Q: What does r2SCAN+rVV10 give for Sr2RhH5 in No. 107?
A: The net magnetic moment μ is 0.00 μ_B/atom.

Q: What does r2SCAN+rVV10 give for PdSnS in No. 31?
A: The net magnetic moment μ is 0.00 μ_B/atom.

Q: What does r2SCAN+rVV10 give for Li3Y3Sb4 in I-43d?
A: The net magnetic moment μ is 0.00 μ_B/atom.

Task: estimate the DFT (r2SCAN) result for VWP2 in No. 194.
Answer: net magnetic moment μ 0.00 μ_B/atom

Q: What does DFT (r2SCAN) give for MnNi7H2 in No. 225?
A: The net magnetic moment μ is 0.78 μ_B/atom.

Q: What does r2SCAN+rVV10 give for LiCaCo(OH)6 in R3?
A: The net magnetic moment μ is 0.00 μ_B/atom.

Task: estimate the DFT (r2SCAN) result for BiInO3 in Pna21.
Answer: net magnetic moment μ 0.00 μ_B/atom

Q: What does DFT (r2SCAN) give for BaMg2IrH8 in P-3m1?
A: The net magnetic moment μ is 0.00 μ_B/atom.

Q: What does DFT (r2SCAN) give for Rh2O3(II)-type aluminum oxide?
A: The net magnetic moment μ is 0.00 μ_B/atom.

Task: estimate the DFT (r2SCAN) result for AuSnAs in No. 5.
Answer: net magnetic moment μ 0.00 μ_B/atom

Q: What does DFT-PBEsol give for Zn3F7 in No. 47?
A: The net magnetic moment μ is 0.00 μ_B/atom.

Task: estimate the DFT-PBE result for Tm2HfO4Br2 in No. 68 (remark: 4f moments left out).
Answer: net magnetic moment μ 0.00 μ_B/atom